[r2SCAN+rVV10] HoAuSn(110) [F-43m]/aluminum tantalate (010) [Pbcn] stack: separation work = 1.37 J/m2, shortest interfacial contact distance = 2.25 Å, interface dipole Δ = 0.559 eV
[DFT (r2SCAN)] Be2SnSiAs4 (I-4), (100) surface: surface formation energy = 0.95 J/m2
[DFT (r2SCAN)] ZrTi2Al4 (#139): ρλ along the worst axis = 20.4 ×10⁻¹⁶ Ω m²
[hybrid DFT (HSE06)] MnCoPd2Ni8 (P-1), +1.6% biaxial strain in the (001) plane: spin polarization near E_F = -15.64 %, maximum local spin moment = 4.045 μB
[DFT (r2SCAN)] Y6RuGa2 (#189), 99Ru Mössbauer spectrum: Ru Mössbauer isomer shift with respect to ruthenium metal = 0.12 mm/s, Ru quadrupole coupling constant = 0.35 mm/s, principal component of the electric field gradient at the ruthenium site = 4.52 ×10²¹ V/m², η_Q(Ru) = 0.00
[r2SCAN shifted to the HSE06 gap + spin-orbit coupling] Ba2PoI2 (#164): computed offset of the absorption onset above the band gap = 0.40 eV, direct optical absorption onset E_onset at 10 μm⁻¹ = 3.22 eV, optical absorption coefficient for vertical transitions at a wavelength of 589 nm = 0.00 per μm, theoretical maximum power conversion efficiency of a 0.5 μm thick solar cell from direct absorption = 4.5 %
[Stillinger-Weber (force field)] Hg2ZnSSe2 (#156): wavenumber of the lowest-lying optical phonon at the Brillouin zone centre (negative if imaginary) = 26.62 cm⁻¹
[DFT (r2SCAN)] LaTiB4 (#191): principal component of the electric field gradient at the lanthanum site = -29.7 ×10²¹ V/m², η_Q(La) = 0.00, modulus of the lanthanum nuclear quadrupole coupling e²Qq/h = 148 MHz, highest La NQR frequency = 31.7 MHz, principal component of the electric field gradient at the titanium site = 1.70 ×10²¹ V/m², η_Q(Ti) = 0.00
[DFT (r2SCAN)] TaIrZn2 (#59): Ta 5d PDOS per atom integrated over occupied states = 4.3, band center ε_5d − E_F of occupied Ta states = -2.90 eV, Ir 5d PDOS per atom integrated over occupied states = 8.1, band center ε_5d − E_F of occupied Ir states = -3.62 eV, Zn 3d PDOS per atom integrated over occupied states = 9.9, band center ε_3d − E_F of occupied Zn states = -7.67 eV
[PET-OMat-S (machine-learned potential)] V8Au (#139): ΔH_f = -0.05 eV/atom
[hybrid DFT (HSE06)] zinc-blende GeSi: computed min. direct gap = 2.55 eV
[hybrid DFT (HSE06)] KSnH (0 1 0) (#11), 6.9 Å thin film: computed VBM–CBM gap = 1.65 eV
[hybrid DFT (HSE06)] Ge3Si5 (#160), [0001] axis strained uniaxially by +0.8%: computed direct gap E_g,dir = 1.537 eV, strain energy = 0.751 meV atom⁻¹, σ (uniaxial, tension positive) = 1.425 GPa
[DFT (r2SCAN)] MnPdRhSe4 (#8): principal component of the electric field gradient at the manganese site = -1.23 ×10²¹ V/m², η_Q(Mn) = 0.24, modulus of the manganese nuclear quadrupole coupling e²Qq/h = 9.85 MHz, highest Mn NQR frequency = 2.92 MHz, principal component of the electric field gradient at the rhodium site = 2.31 ×10²¹ V/m², η_Q(Rh) = 0.71
[r2SCAN+rVV10] platinum(001)/Sr-ended strontium zirconate (101) (remark: this method failed a lab check: a work of adhesion's change between two substrates): ideal work of separation (W_sep) = 1.54 J/m2, adhesion work (no more than twice the surface energy of the metal) = 1.54 J/m2, angle of contact = 113 °
[r2SCAN+rVV10] RbPa2SbS8 (Cm): occupied Sb 5s band centre relative to the VBM = -8.40 eV, Sb 5p PDOS per atom integrated over occupied states = 2.4, S 3p PDOS per atom integrated over occupied states = 4.4, occupied S 3p band centre relative to the VBM = -2.50 eV